Calculated properties

cadmium telluride (CdTe) by Stillinger-Weber (force field) -> unit-cell volume 271.8 Å³, number of formula units Z 4, volume per atom 33.98 Å³
Pd3Ru3V2 (space group Pmmm) by r2SCAN -> unit cell volume (Z = 1) 110.2 Å³
Ni5Sn (space group C2/m) by PET-OMat-S (machine-learned potential) -> unit cell volume (Z = 2) 146.4 Å³
antifluorite lithium telluride by PET-OMat-S (machine-learned potential) -> unit-cell volume (Z = 4) 276.1 Å³, volume per atom 23.00 Å³
CrCuGa2Ir2V2 (space group P-4m2) by PBEsol -> unit cell volume 105.0 Å³, number of atoms in the cell 8, volume per atom 13.12 Å³
molybdenum diphosphide (MoP2) (space group Fd-3m) by mBEEF -> conventional cell volume 1106 Å³, number of atoms in the cell 24
AuInMg (space group F-43m) by LDA -> volume of the conventional unit cell (12 atoms) 256.1 Å³
AlCuGaHO4 (space group Pmn21) by r2SCAN+D4 -> conventional cell volume 148.3 Å³, number of formula units Z 2, volume per atom 9.270 Å³
LaScGeO5 (space group C2/c) by PBEsol -> cell volume 426.7 Å³, number of atoms in the cell 32, volume per atom 13.33 Å³
Co6Ge6Zr (space group P6/mmm) by PBE -> volume of the unit cell 172.8 Å³, number of formula units Z 1, volume per atom 13.29 Å³
AgCaGaZn (space group F-43m) by r2SCAN -> unit cell volume (16 atoms) 308.4 Å³, volume per atom 19.27 Å³
AuCoAs2 (space group P-3m1) by PET-OMat-S (machine-learned potential) -> volume of the unit cell (4 atoms) 67.93 Å³
Ba2CuWO6 (space group C2/m) by r2SCAN+U -> unit cell volume (Z = 4) 558.4 Å³, volume per atom 13.96 Å³
TiSn3O8 (space group P3m1) by rigid-ion Morse (force field) -> cell volume (Z = 1) 329.6 Å³, volume per atom 27.46 Å³
C2HfTa2 (space group Immm) by r2SCAN -> cell volume V 136.8 Å³, number of atoms in the cell 10
LiAgGa2Si2 (space group P-3m1) by PBE -> volume of the conventional unit cell (6 atoms) 107.3 Å³, volume per atom 17.88 Å³